At the PBEsol, with the gap widened to HSE06's level, CuZn$_2$AlTe$_4$ [I$\bar{4}$2m, No. 121] shows an electronic dielectric constant with a scissor shift to the HSE06 band gap of 7.6 and a static dielectric constant with the band gap corrected to the HSE06 value of 9.9. According to PBEsol, with the gap widened to HSE06's, TmTh$_2$Pt$_2$AgSn$_3$ [P3m1, No. 156] (carriers: holes) (remark: 4f levels left out) has an electronic dielectric constant with a scissor shift to the HSE06 band gap of 25.7 and a static dielectric constant with the band gap corrected to the HSE06 value of 27.8. According to PBEsol, with the gap widened to HSE06's, MgAl$_2$Te$_4$ [I$\bar{4}$, No. 82] has an electronic dielectric constant with a scissor shift to the HSE06 band gap of 6.2 and a static dielectric constant with the band gap corrected to the HSE06 value of 8.7. According to PBEsol, with the gap widened to HSE06's, rocksaline MgMoN$_2$ has an electronic dielectric constant with a scissor shift to the HSE06 band gap of 10.6 and a static dielectric constant with the band gap corrected to the HSE06 value of 14.9.